Simulation summary

## MgB (R-3m)
r²SCAN+rVV10 results
volume: 13 Å³ per atom